Calculated properties

formula; symmetry; case; method; result
ErP; Fm3̄m; -; r²SCAN; highest phonon energy 40 meV
Ag2TeF6; P42/mnm; -; r²SCAN shifted to the HSE06 gap; "onset of direct absorption at 1 per μm 4.44 eV; calculated onset above band gap 0.41 eV; onset of direct absorption at 10 per μm 4.49 eV; direct absorption at 589 nm 0.00 per μm; efficiency of an ideal solar cell 0.5 μm thick by direct absorption 0.0 %"
ZrFe₂CP; Cmcm; -; r²SCAN; volume 12.1 Å³/atom
STAS (Sr₃Al₃TaSi₂O₁₄); -; -; r²SCANh; calculated band gap 6.23 eV
Rh₆B₃As; P2₁/m; -; r²SCAN; "plasma frequency 1.93 eV; rms Fermi velocity 2.05 ×10⁵ m/s; resistivity times mean free path 29.7 ×10⁻¹⁶ Ω m²; lowest plasma frequency 1.18 eV; highest plasma frequency 2.31 eV; resistivity times mean free path along best axis 20.4 ×10⁻¹⁶ Ω m²"
AgCr2O6; P-1; -; r²SCAN+U; volume 14.9 Å³/atom
Si0.65625Ge0.34375/Si0.46875Ge0.53125 on Si(001); -; -; HSE06 with spin–orbit coupling; "electron barrier from the first layer into the second 0.074 eV; hole barrier from the first layer into the second -0.192 eV; calculated first layer's gap 0.875 eV; calculated second layer's gap 0.758 eV"
YPd₂Al; P6₃/mmc; +1% (0001) biaxial strain; HSE; volume 19.0 Å³/atom
KNdS₂(101̄4) (R3̄m)/CdSnAs₂(110) (I4̄2d); -; -; r²SCAN+rVV10; "work of separation 0.51 J/m²; shortest distance across 2.58 Å; interface dipole -1.05 eV"
Al₂SiTe; I4̄2d; -; r²SCAN for the defects, against the other code's G0W0 band edges; "p-type doping limit above G0W0's valence-band top 0.92 eV; n-type doping limit below G0W0's conduction-band bottom -0.12 eV"
LaHfBi3; Pbcm; -; r²SCAN+rVV10; "plasma frequency 3.72 eV; rms Fermi velocity 6.55 ×10⁵ m/s; resistivity times mean free path 26.6 ×10⁻¹⁶ Ω m²; lowest plasma frequency 1.00 eV; highest plasma frequency 4.83 eV; resistivity times mean free path along best axis 17.3 ×10⁻¹⁶ Ω m²"
ZrAuGa; P6₃mc; -; PET-OMat-S (machine-learned potential); "shear modulus (Hill average) 57.38 GPa; Young's modulus (Hill average) 148.1 GPa; elastic constant C11 211.9 GPa; elastic constant C12 105.6 GPa; elastic constant C13 72.44 GPa; elastic constant C33 156.6 GPa"
Rh2SnAs; P21/m; -; r²SCAN; "permittivity at 633 nm (ε1) 5.1; permittivity at 633 nm (ε2) 22"
Tb₂S₃; Pnma; Zr substitutional on Tb, growth environment most conducive to this defect, lattice site 4c (0.01, 0.25, 0.19); r²SCAN with HSE06 band edges; formation energy with Fermi level in mid gap -0.60 eV
Cs₂CeI₆(111) surface; Fm3̄m; d_slab = 20.3 Å; r²SCAN; surface electron affinity 5.05 eV
YNi₉Cu₂; P4/mbm; -; r²SCAN; "mean Bader basin volume (Y) 14.0 Å³; mean Bader basin volume (Ni) 11.9 Å³; mean Bader basin volume (Cu) 12.4 Å³"